{"compound": "Y4Se3S", "space_group": "Pm-3m, no. 221", "method": "DFT (LDA)", "bulk elastic modulus [GPa]": 97}
{"compound": "cubic ZnSe", "system": "pressurized to 1 GPa", "method": "GLLB-SC", "calculated band gap [eV]": 2.44, "expt.": "ZnSe (F-43m) at ambient pressure: band gap 2.7 eV (bulk)"}